## orthorhombic MgGa5 intermetallic [Cmmm]
r2SCAN meta-GGA results
hull distance: 109 meV atom⁻¹
cohesive energy per atom: 2.62 eV per atom
electronic density of states at the Fermi level N(E_F): 0.36 per eV per atom
γ_band: 5.04 mJ/(mol K²)
density: 5.77 g/cm³

## tetragonal Ca3Pt2Ag intermetallic [P4/mmm]
r2SCAN meta-GGA results
hull distance: 35 meV atom⁻¹
cohesive energy per atom: 4.16 eV per atom
electronic density of states at the Fermi level N(E_F): 0.27 per eV per atom
γ_band: 3.90 mJ/(mol K²)
density: 7.71 g/cm³
E_form (SOC): -0.701 eV per atom